Computed values

* monoclinic Sc4SiTe3 in P2/c: r2SCAN Sc–Si nearest-neighbor distance 2.63 angstrom, Sc–Te nearest-neighbor distance 2.89 angstrom
* rhombohedral Mg4TiNb3N8 in R-3m: r2SCAN ε_2 at 3 eV excluding the intraband (Drude) term 8.8, ε_2 at 5 eV excluding the intraband (Drude) term 4.8
* triclinic AsS5F in P1: r2SCAN+rVV10 C45 -1.6 GPa, C46 -2.1 GPa, C56 1.7 GPa
* K4HF3 in Pm-3m: r2SCAN mean atoms-in-molecules (AIM) basin volume for K 20.5 Å3, mean atoms-in-molecules (AIM) basin volume for H 17.1 Å3, mean atoms-in-molecules (AIM) basin volume for F 18.7 Å3